Calculated properties

| compound | symmetry | functional | result |
|---|---|---|---|
| AgAuSn2Se4 | Fmm2 | r²SCAN+rVV10 | N(EF) with SOC 0.16 per eV per atom |
| LuCdSn | I4/mmm | DFT-r2SCAN | N(EF) with SOC 0.26 per eV per atom |
| Hf3Fe2Rh | P4/mmm | DFT-r2SCAN | N(EF) with SOC 0.45 per eV per atom; cohesive energy with SOC 5.85 eV atom⁻¹ |
| Pt13Ag3 | Amm2 | DFT-r2SCAN | N(EF) with SOC 1.16 per eV per atom |
| Mg2PtBi | P4/mmm | DFT-r2SCAN | N(EF) with SOC 0.43 per eV per atom |
| Hf2SnB | P63/mmc | DFT-r2SCAN | N(EF) with SOC 0.25 per eV per atom |
| SrNi6Sn6 | Immm | DFT-r2SCAN | N(EF) with SOC 0.59 per eV per atom |
| Hf3C2P | P63/mmc | DFT-r2SCAN | N(EF) with SOC 0.22 per eV per atom; cohesive energy with SOC 7.32 eV atom⁻¹ |
| IrPtZn4Ge2 | P-6m2 | DFT-r2SCAN | N(EF) with SOC 0.17 per eV per atom |
| CaIrAl6 | P4/mmm | DFT-r2SCAN | N(EF) with SOC 0.33 per eV per atom; cohesive energy with SOC 4.22 eV atom⁻¹ |
| CaAu3AlSn | C2/c | DFT-r2SCAN | N(EF) with SOC 0.30 per eV per atom |
| Pd13Te3 | Fd-3m | DFT-r2SCAN | N(EF) with SOC 0.54 per eV per atom |
| Pd8BiTe2 | C2/m | DFT-r2SCAN | N(EF) with SOC 0.42 per eV per atom |
| V5W2Mo5 | C2/m | DFT-r2SCAN | N(EF) with SOC 0.59 per eV per atom |
| SnSbO4 | I41md | DFT-r2SCAN | N(EF) with SOC 0.10 per eV per atom |
| Sc2ZnSb | Amm2 | DFT-r2SCAN | N(EF) with SOC 0.67 per eV per atom |